Computed values

formula & space group & theory & result \\
\hline
tetragonal ordered TiIn$_{0.5}$Ga$_{0.5}$ & No. 123 & MS1 & unit cell volume 68.92 Å³; number of atoms in the cell 4 \\
monoclinic Zr$_{4}$NiPdP$_{2}$ & No. 6 & PBEsol & volume of the unit cell 136.1 Å³; number of atoms in the cell 8 \\
hexagonal ThPtGa & No. 189 & r²SCAN & unit cell volume 191.2 Å³; number of atoms in the cell 9 \\
Ga3Se4 & P2/m & r2SCAN+rVV10 & volume of the conventional unit cell 355.9 Å³; number of atoms in the cell 14 \\